Simulation summary

compound & symmetry & theory & result \\
\hline
Sr$_3$Ca$_4$Sn$_3$N$_2$ & Cmmm & r²SCAN & E above hull 27 meV/atom; atomisation energy per atom 3.62 eV/atom; density of states at the Fermi energy 0.16 per eV per atom; γ$_{bare}$ 4.7 mJ/(mol K²); mass density 4.24 g/cm^3; spin-orbit-corrected formation energy per atom -0.866 eV/atom \\
YFe$_4$Al$_8$ & I4/mmm & r²SCAN & E above hull 0.0 meV/atom; atomisation energy per atom 4.34 eV/atom; density of states at the Fermi energy 0.48 per eV per atom; γ$_{bare}$ 14.7 mJ/(mol K²); mass density 4.62 g/cm^3 \\
CrRh$_5$Ga$_4$ & Pmmm & r²SCAN & E above hull 32 meV/atom; atomisation energy per atom 4.83 eV/atom; density of states at the Fermi energy 0.42 per eV per atom; γ$_{bare}$ 9.9 mJ/(mol K²); mass density 10.31 g/cm^3 \\
NaSi$_{17}$ & Fd$\bar{3}$m & r²SCAN & E above hull 63 meV/atom; atomisation energy per atom 4.41 eV/atom; density of states at the Fermi energy 0.13 per eV per atom; γ$_{bare}$ 5.8 mJ/(mol K²); mass density 2.11 g/cm^3 \\
Cm$_2$CCl$_2$ & P$\bar{3}$m1 & r²SCAN+rVV10 & E above hull 34 meV/atom; atomisation energy per atom 5.34 eV/atom; density of states at the Fermi energy 0.05 per eV per atom; γ$_{bare}$ 0.14 ×10⁻⁴ k_B/K per atom; mass density 8.34 g/cm^3; net magnetic moment 14 μB per formula unit \\
Sc$_3$ZrNi$_4$ & R$\bar{3}$m & r²SCAN & E above hull 23 meV/atom; atomisation energy per atom 4.99 eV/atom; density of states at the Fermi energy 0.68 per eV per atom; γ$_{bare}$ 12.80 mJ/(mol K²); mass density 6.05 g/cm^3 \\
MgRh2Ga & P4/mmm & r²SCAN & E above hull 19 meV/atom; atomisation energy per atom 4.57 eV/atom; density of states at the Fermi energy 0.27 per eV per atom; γ$_{bare}$ 2.56 mJ/(mol K²); mass density 8.86 g/cm^3 \\
Mn2Ni & I41/amd & r²SCAN & E above hull 40 meV/atom; atomisation energy per atom 3.86 eV/atom; density of states at the Fermi energy 0.53 per eV per atom; γ$_{bare}$ 3.78 mJ/(mol K²); mass density 7.39 g/cm^3 \\
Sc$_5$HfRu$_6$ & Immm & r²SCAN & E above hull 0.0 meV/atom; atomisation energy per atom 5.99 eV/atom; density of states at the Fermi energy 0.63 per eV per atom; γ$_{bare}$ 17.9 mJ/(mol K²); mass density 8.54 g/cm^3; spin-orbit-corrected formation energy per atom -0.630 eV/atom \\
VNi$_6$Sb & P4/mmm & r²SCAN & E above hull 36 meV/atom; atomisation energy per atom 4.53 eV/atom; density of states at the Fermi energy 0.82 per eV per atom; γ$_{bare}$ 15.52 mJ/(mol K²); mass density 9.27 g/cm^3; spin-orbit-corrected formation energy per atom -0.138 eV/atom \\
Zr$_3$AuC & Cmcm & r²SCAN & E above hull 0.0 meV/atom; atomisation energy per atom 6.38 eV/atom; density of states at the Fermi energy 0.55 per eV per atom; γ$_{bare}$ 6.50 mJ/(mol K²); mass density 8.83 g/cm^3; spin-orbit-corrected formation energy per atom -0.780 eV/atom \\
CaFe2Al9 & P6/mmm & r²SCAN & E above hull 19 meV/atom; atomisation energy per atom 3.88 eV/atom; density of states at the Fermi energy 0.13 per eV per atom; γ$_{bare}$ 3.8 mJ/(mol K²); mass density 3.19 g/cm^3 \\
Y$_2$Zr$_3$Si$_4$ & P2$_1$/c & r²SCAN & E above hull 0.0 meV/atom; atomisation energy per atom 5.83 eV/atom; density of states at the Fermi energy 0.61 per eV per atom; γ$_{bare}$ 12.87 mJ/(mol K²); mass density 5.15 g/cm^3 \\
Hf3MoB4 & Pm & r²SCAN & E above hull 62 meV/atom; atomisation energy per atom 6.96 eV/atom; density of states at the Fermi energy 0.34 per eV per atom; γ$_{bare}$ 6.40 mJ/(mol K²); mass density 11.54 g/cm^3; spin-orbit-corrected formation energy per atom -0.775 eV/atom \\
Ni$_2$RhBi$_4$ & C2/m & r²SCAN & E above hull 41 meV/atom; atomisation energy per atom 3.47 eV/atom; density of states at the Fermi energy 0.50 per eV per atom; γ$_{bare}$ 8.19 mJ/(mol K²); mass density 11.29 g/cm^3; spin-orbit-corrected formation energy per atom 0.001 eV/atom \\
Er$_3$Cu$_4$Si$_4$ & Immm & r²SCAN & E above hull 0.0 meV/atom; density of states at the Fermi energy 0.20 per eV per atom; γ$_{bare}$ 5.2 mJ/(mol K²); mass density 8.06 g/cm^3 \\
LaRhCu & Imma & r²SCAN & E above hull 60 meV/atom; atomisation energy per atom 4.92 eV/atom; density of states at the Fermi energy 0.40 per eV per atom; γ$_{bare}$ 2.79 mJ/(mol K²); mass density 9.23 g/cm^3 \\
ordered Ba$_{0.5}$Sr$_{0.5}$Sb$_2$ & Pm & r²SCAN+rVV10 & E above hull 3 meV/atom; atomisation energy per atom 3.42 eV/atom; density of states at the Fermi energy 0.06 per eV per atom; γ$_{bare}$ 0.42 mJ/(mol K²); mass density 5.87 g/cm^3; spin-orbit-corrected formation energy per atom -0.861 eV/atom \\
ScZrFe$_{10}$ & Pmmm & r²SCAN & E above hull 95 meV/atom; atomisation energy per atom 4.71 eV/atom; density of states at the Fermi energy 0.52 per eV per atom; γ$_{bare}$ 14.6 mJ/(mol K²); mass density 6.92 g/cm^3 \\
ordered Sr$_{0.25}$Ca$_{0.75}$Pt$_2$ & R3m & r²SCAN & E above hull 4 meV/atom; atomisation energy per atom 5.46 eV/atom; density of states at the Fermi energy 0.65 per eV per atom; γ$_{bare}$ 4.59 mJ/(mol K²); mass density 12.89 g/cm^3; spin-orbit-corrected formation energy per atom -0.975 eV/atom \\
Y$_5$Ru$_2$ & C2/c & r²SCAN & E above hull 0.0 meV/atom; atomisation energy per atom 5.06 eV/atom; density of states at the Fermi energy 0.77 per eV per atom; γ$_{bare}$ 12.81 mJ/(mol K²); mass density 5.88 g/cm^3 \\
ordered ZnIn$_{0.5}$Ga$_{1.5}$ & C2/m & r²SCAN & E above hull 62 meV/atom; atomisation energy per atom 2.25 eV/atom; density of states at the Fermi energy 0.29 per eV per atom; γ$_{bare}$ 2.04 mJ/(mol K²); mass density 6.41 g/cm^3 \\
Sc$_2$AgGa & Fm$\bar{3}$m & r²SCAN & E above hull 17 meV/atom; atomisation energy per atom 3.94 eV/atom; density of states at the Fermi energy 0.55 per eV per atom; γ$_{bare}$ 5.16 mJ/(mol K²); mass density 5.72 g/cm^3 \\
CuCdCr$_4$Se$_8$ & F$\bar{4}$3m & r²SCAN & E above hull 18 meV/atom; atomisation energy per atom 3.55 eV/atom; density of states at the Fermi energy 0.34 per eV per atom; γ$_{bare}$ 11.2 mJ/(mol K²); mass density 5.66 g/cm^3 \\